DFT results

Task: estimate the optB88-vdW result for SrVF6 in No. 166 (spins alternating (10-10) planes).
Answer: largest spin moment on one atom 0.901 μB